Computed values

orthorhombic calcium hydride, substitutional lithium on the calcium site (Li<sub>Ca</sub>) by DD-RSH-CAM -> trap level E<sub>t</sub> − E<sub>v</sub> (1+/1−) 2.23 eV, trap depth E<sub>c</sub> − E<sub>t</sub> (1+/1−) 2.79 eV
R-3m HgIn(10-14) on R-3m RbTbSe2(0001) by r2SCAN+rVV10 with HSE06 band edges (remark: this method failed a lab check: a barrier's change between two metals on one substrate; 4f levels left out) -> n-SBH 0.902 eV, p-SBH 1.64 eV
Ag<sub>3</sub>PTe<sub>4</sub> (Pmn2<sub>1</sub>), (100) slab, film thickness 4.3 Å by HSE -> surface energy σ 0.3 J/m2
RhCr (Cmmm) by r²SCAN -> plasma frequency ω<sub>p</sub> 4.21 eV, rms electron group velocity at E<sub>F</sub> 3.39 ×10⁵ m/s, resistivity–mean free path product (ρλ) 10.1 ×10⁻¹⁶ Ω m², ω<sub>p</sub>,min 3.09 eV, highest plasma frequency ω<sub>p</sub> in any direction 4.67 eV, ρ × λ (best axis) 8.23 ×10⁻¹⁶ Ω m²
IrNi<sub>2</sub>Ta<sub>2</sub> (P4/mbm) by r²SCAN -> density of states at the Fermi level 0.32 per eV per atom
MnNa<sub>2</sub>Ge<sub>2</sub>Se<sub>6</sub> (I4/mcm) by r2SCAN+rVV10 shifted to the HSE06 gap -> computed E<sub>onset</sub> − E<sub>g</sub> 0.16 eV, lowest photon energy with direct absorption coefficient α<sub>dir</sub> ≥ 10 μm⁻¹ 2.65 eV, linear absorption coefficient (direct transitions, 589 nm) 0.00 per μm, ideal solar cell efficiency for a 0.5 μm thick absorber with direct absorption only 11.9 %
ordered CdSe<sub>0.8</sub>S<sub>0.2</sub> (Imm2), (010) slab by r2SCAN+rVV10 -> surface energy σ 0.5 J/m2
Al0.5625Ga0.4375As0.0625Sb0.9375/InAs0.625P0.375 on In0.125Ga0.875Sb(110) by HSE06 + spin-orbit coupling -> conduction band offset of the second layer with respect to the first layer -1.240 eV, valence band offset of the first layer with respect to the second layer 0.424 eV, computed bandgap of the first layer 1.144 eV, computed bandgap of the second layer 0.328 eV